We ran the study of adsorption in HSE06+D4 (starting from r2SCAN's structures) on a (110)-oriented Ag₂InGaTe₄ surface in I-4 and found that its adsorption energy of H by HSE06+D4 is 0.01 eV.